First-principles data

Ti3Ge (Cmcm) | DFT (r2SCAN) | density 5.60 g/cc | energy relative to competing phases 47 meV atom⁻¹ | energy of cohesion 4.94 eV per atom | total density of states (TDOS) at E_F 0.61 per eV per atom
LaHBr2 (P63/mmc) | DFT-PBE | density 4.24 g/cc | energy relative to competing phases -58 meV atom⁻¹ | energy of cohesion 3.94 eV per atom
Cu2SnO2 (P21/c) | DFT (r2SCAN) | density 6.71 g/cc | energy of cohesion 4.13 eV per atom
NaCaPtAl (R3m) | DFT (r2SCAN) | density 4.25 g/cc | energy of cohesion 3.67 eV per atom | total density of states (TDOS) at E_F 0.522 per eV per atom
K3P (Fm-3m) | DFT (r2SCAN) | density 1.998 g/cc | mean nearest-neighbour distance 3.420 Å | unit cell dimension a 7.899 Å | mean bond length between the P site and its 8 nearest neighbours 3.420 Å
α-ZrNI (Pmmn) | r2SCAN+rVV10 | density 5.30 g/cc | energy relative to competing phases -130 meV atom⁻¹ | energy of cohesion 5.74 eV per atom; vs measured: density 5.31 g/cm³ (FeOCl type, X-ray density, X-ray powder diffraction)
GdTaRu2 (Fm-3m) | DFT (r2SCAN) | density 12.85 g/cc | energy relative to competing phases 34 meV atom⁻¹ | energy of cohesion 6.41 eV per atom | total density of states (TDOS) at E_F 0.21 per eV per atom
Tl3NbS4 (I-43m) | r2SCAN+rVV10 | density 6.22 g/cc | energy relative to competing phases -39 meV atom⁻¹ | energy of cohesion 4.04 eV per atom
Cd2FeOCl5 (P2/m) | r2SCAN+U | density 3.19 g/cc | energy relative to competing phases 77 meV atom⁻¹
Li2VOF4 (Cmcm) | r2SCAN+U | density 2.92 g/cc | energy relative to competing phases 27 meV atom⁻¹
Co2NiGa3 (Cmmm) | DFT (r2SCAN) | density 9.05 g/cc | energy relative to competing phases 19 meV atom⁻¹ | energy of cohesion 4.02 eV per atom | total density of states (TDOS) at E_F 0.31 per eV per atom
LiAs3O4Br2 (Pc) | r2SCAN+rVV10 | density 4.37 g/cc | energy of cohesion 3.77 eV per atom
Ba4CoO5 (P4/nmm) | PBE+U | density 5.94 g/cc
Y2CuGe6 (Amm2) | DFT (r2SCAN) | density 6.43 g/cc | energy relative to competing phases 67 meV atom⁻¹ | energy of cohesion 4.37 eV per atom | total density of states (TDOS) at E_F 0.21 per eV per atom
YScPt2 (Pmn21) | DFT (r2SCAN) | density 10.73 g/cc | energy relative to competing phases 10 meV atom⁻¹ | energy of cohesion 6.20 eV per atom | total density of states (TDOS) at E_F 0.54 per eV per atom
Cs2C(CN) (I4/mmm) | DFT (r2SCAN) | density 3.28 g/cc | energy relative to competing phases 210 meV atom⁻¹ | energy of cohesion 4.38 eV per atom